Simulation summary

[r2SCAN] hexagonal Al9Mn3Si in P63/mmc, dilute solid solution of arsenic (remark: it replaces Al; with a chemical potential of -0.12 eV for the replaced atom): solution energy relative to the elemental solute = 0.63 eV
[r2SCAN] A15 AlNb3 in Pm-3n, dilute solid solution of manganese (remark: it replaces Al; with a chemical potential of -1.05 eV for the replaced atom): solution energy relative to the elemental solute = -0.42 eV
[r2SCAN] α-C2SiTi3, dilute solid solution of copper (remark: it replaces Si; with a chemical potential of -0.65 eV for the replaced atom): solution energy relative to the elemental solute = 0.45 eV
[r2SCAN] hexagonal MoRu3 in P-6m2, dilute solid solution of aluminum (remark: it replaces Ru; with a chemical potential of -0.04 eV for the replaced atom): solution energy relative to the elemental solute = -1.00 eV
[r2SCAN] tetragonal Ba2Mn3O2Sb2 in I4/mmm, dilute solid solution of cobalt (remark: it replaces Mn; with a chemical potential of -0.07 eV for the replaced atom): solution energy relative to the elemental solute = 0.73 eV
[r2SCAN] Zr3Ti2Ga3 in P63/mcm, dilute Ni solute (remark: it replaces Ga; with a chemical potential of -1.44 eV for the replaced atom): solution energy relative to the elemental solute = -0.16 eV
[r2SCAN] hexagonal Co3W in P-6m2, dilute solid solution of copper (remark: it replaces W; Another defect let the crystal relax to a form that is 4 meV per atom lower, so the crystal may be unstable, though in a metal so small a gain may come from the sampling of k-points; with a chemical potential of 0.0 eV for the replaced atom): solution energy relative to the elemental solute = -1.12 eV
[r2SCAN] hexagonal Co7W in P-6m2, dilute solid solution of silicon (remark: it replaces W; with a chemical potential of 0.0 eV for the replaced atom): solution energy relative to the elemental solute = -1.71 eV